| Crystal | Space group | Method | Result | experimental value |
|---|---|---|---|---|
| Nb2CuC MAX phase | - | r²SCAN | mass density 7.77 g/cm³; energy relative to competing phases 201 meV atom⁻¹; cohesive energy 6.32 eV atom⁻¹; density of states at the Fermi level 0.64 per eV per atom | - |
| Rb2PtSe5 | P21/m, #11 | r²SCAN+rVV10 | mass density 5.63 g/cm³; energy relative to competing phases 49 meV atom⁻¹; cohesive energy 3.38 eV atom⁻¹ | - |
| TiSiTe | P4/nmm, #129 | r²SCAN+rVV10 | mass density 5.60 g/cm³; energy relative to competing phases 7 meV atom⁻¹; cohesive energy 4.77 eV atom⁻¹; density of states at the Fermi level 0.32 per eV per atom | - |
| TiNbRu2 | P4/mmm, #123 | r²SCAN | mass density 9.443 g/cm³; mean nearest-neighbor separation 2.674 Å; cell length a 3.090 Å; c-axis lattice parameter 6.313 Å; ⟨d⟩ from the Nb site to its 8 NNs 2.742 Å | - |
| CaInSbTe | P3m1, #156 | r²SCAN+rVV10 | mass density 4.95 g/cm³; energy relative to competing phases 185 meV atom⁻¹; cohesive energy 3.42 eV atom⁻¹ | - |
| Ge(SeO3)2 | Pa-3, #205 | r²SCAN+D4 | mass density 4.63 g/cm³; energy relative to competing phases 12 meV atom⁻¹ | density 4.64 g/cm³ (β, cubic, single crystal, X-ray density from lattice parameters) |
| TbZnSn | P63mc, #186 | r²SCAN | mass density 8.14 g/cm³; energy relative to competing phases 87 meV atom⁻¹; density of states at the Fermi level 0.50 per eV per atom | - |
| CsMnCl3 | P63/mmc, #194 | r²SCAN+rVV10 | mass density 3.56 g/cm³; energy relative to competing phases -26 meV atom⁻¹; cohesive energy 3.66 eV atom⁻¹ | CsMnCl3 (CsMnCl3 I (rhombohedral, 9-layer), R-3m): density 3.49 g/cm³ (X-ray density) |